{"compound": "rhombohedral Ti2CN", "space_group": "R-3m, No. 166", "method": "DFT-r2SCAN", "formation energy [eV/atom]": -1.50}
{"compound": "Hf4SnPN2", "space_group": "P-6m2", "method": "DFT-PBEsol", "formation energy [eV/atom]": -1.35}
{"compound": "orthorhombic Mo5P3", "space_group": "Pmmn, No. 59", "method": "r2SCAN+rVV10", "formation energy [eV/atom]": -0.48}
{"compound": "monoclinic RbNaRe2O8", "space_group": "C2/m, No. 12", "method": "DFT-r2SCAN", "formation energy [eV/atom]": -1.98}